Simulation summary

BiInPd2Zr2 in No. 122; DFT (r2SCAN); E_above_hull 0.0 meV per atom; crystal binding energy relative to isolated atoms 4.74 eV atom⁻¹; ρ 9.02 g/cm3; formation energy with SOC -0.679 eV atom⁻¹
Hf3C2Sb in No. 194; DFT (r2SCAN); mean atomic volume 15.7 Å3/atom
ordered Sr0.5Ca0.5Cu2Al in No. 187; DFT (r2SCAN); ΔH_f -0.27 eV atom⁻¹
VZrP in No. 189, double counting: fixed, bands: pbesol, kelvin: 600; PBEsol+DMFT at 600 K with a fixed double counting, paramagnetic; band gap of the paramagnetic state from DMFT 0.0 eV; DMFT mass renormalization 1.65; DMFT electronic specific heat coefficient per formula unit 16.8 mJ/(mol K²); DMFT long-time local moment along one axis in the paramagnetic state, maximum over sites 0.78 Bohr magnetons; maximum DMFT instantaneous local moment √⟨m_z²⟩ 2.02 Bohr magnetons
Sn2ZnAu in No. 160; DFT (r2SCAN); density of states at the Fermi level with spin-orbit coupling 0.40 per eV per atom
Pt9Ti2Hf in No. 123; DFT (r2SCAN); electronic density of states at the Fermi level N(E_F) 0.15 per eV per atom
ordered HfMo0.5W0.5O5 in No. 6, (001)-plane biaxial strain: +1%; DFT (PBEsol); mean atomic volume 12.9 Å3/atom
HfCuSiAs in P4/nmm, electrons; r2SCAN with spin–orbit coupling (remark: The undoped crystal's own electrons and holes change the coefficient by 10 μV/K or more up to 10²¹ per cm³ at 300 K, up to 10²¹ at 600 K and up to 10²¹ at 900 K, and the second set's often at heavier doping and lower temperature too. Those values hang on the overlap, and on giving electrons and holes the same relaxation time. r2SCAN can close a real gap); 300 K Seebeck coefficient when doped to 1e+18 carriers per cubic centimeter -6 μV K⁻¹; 300 K Seebeck coefficient when doped to 1e+19 carriers per cubic centimeter -6 μV K⁻¹; 300 K Seebeck coefficient when doped to 1e+20 carriers per cubic centimeter -6 μV K⁻¹; 300 K Seebeck coefficient when doped to 1e+21 carriers per cubic centimeter -4 μV K⁻¹
TiNi in No. 11, (100) facet, 5.6 Å slab; MGGAC; DOS within ~0.2 eV of E_F 0.924 states/eV per atom
spinel Y2MgS4 in Fd-3m; DFT (r2SCAN); c_v at 298 K 0.482 J/(g K)
Y4Ni3ZrO14 in Pmna, (011) surface, no spin; r2SCAN+U (remark: may be polar); surface energy σ 1.32 J/m²
Cs2H2F3Cl in No. 42; DFT (r2SCAN); density-of-states mass of conduction electrons 0.49 m₀; N_C (300 K) 8.6e+18 cm^-3; energy of the next conduction band above the lowest one 0.88 eV; hole eff. mass 8.5 m₀; m_h* (DOS) 10 m₀; valence band effective density of states N_v at room temperature 8.1e+20 cm^-3
CaGaAlSe4 in P4/nbm, holes; r2SCAN with spin–orbit coupling; 600 K Seebeck coefficient when doped to 1e+18 carriers per cubic centimeter 679 μV K⁻¹; 600 K Seebeck coefficient when doped to 1e+19 carriers per cubic centimeter 480 μV K⁻¹; 600 K Seebeck coefficient when doped to 1e+20 carriers per cubic centimeter 285 μV K⁻¹; 600 K Seebeck coefficient when doped to 1e+21 carriers per cubic centimeter 109 μV K⁻¹
CuHf2ZrN in No. 123; PET-OMAD-S (machine-learned potential); Hill-averaged shear modulus G_H 69.69 GPa; Hill Young's modulus E_H 182.6 GPa; C11 296.9 GPa; C12 100.7 GPa; C13 89.80 GPa; C33 288.8 GPa
TiCu2KCl8 in No. 2; r2SCAN+U+rVV10; magnetic moment 0.00 μB/atom
YTe2Se in Cmcm; r2SCAN+rVV10; optical reflectivity R at 450 nm 39 %; optical reflectivity R at 550 nm 59 %; optical reflectivity R at 633 nm 68 %; optical reflectivity R at 650 nm 68 %
Sc3SiS2 in No. 71; DFT (r2SCAN) (remark: metallic, and in good metals electrons carry most of the heat); Wiedemann–Franz electronic thermal conductivity at room temperature 42 W/m-K; bulk/shear modulus ratio 1.43; longitudinal speed of sound 7.35 km s⁻¹; transverse acoustic velocity 4.43 km s⁻¹; mean acoustic wave velocity 4.89 km s⁻¹; characteristic Debye temperature Θ 549 K; minimum lattice thermal conductivity 1.3 W/m-K
Sc3RuZn2 in Cmmm; DFT (r2SCAN); mean atomic volume 17.7 Å3/atom
Mg2SrAs2 in No. 164, point defect V_As; r2SCAN+rVV10 with HSE06 band edges (remark: further charges may be stable); no. of unpaired e⁻ (charge +2) 1; no. of unpaired e⁻ (charge +1) 0.00
LaNaSiS4 in No. 4; DFT (r2SCAN); m*_h,b 0.52 m₀; hole effective mass along a direction 4° from [10−1] 4.0 m₀; hole effective mass along a direction 8° from [101] 22 m₀
GaCo4Hf in No. 216; r2SCAN with spin–orbit coupling; orbital moment μ_L of Hf for spins parallel to the a axis -0.024 Bohr magnetons; orbital moment μ_L of Co for spins parallel to the a axis 0.086 Bohr magnetons
WSeF2 in No. 63; r2SCAN+U+rVV10; largest site-resolved magnetic moment 1.42 Bohr magnetons; magnetic polarization J 0.00 T; energy gain of the FM state over the most stable alternative spin configuration -60 meV per magnetic atom
C12H20OS4 in No. 2; r2SCAN+rVV10; sulfur 3p occupation number per atom 3.6; VBM-referenced center of mass of the occupied S 3p partial DOS -3.37 eV
4H-silicon carbide, nearest-neighbor V_C–As_Si pair; hybrid DFT (HSE06) (remark: at or just beyond a band edge in HSE06); (-2/-1) charge transition level above the VBM 3.14 eV; (-2/-1) charge transition level below the CBM 0.00 eV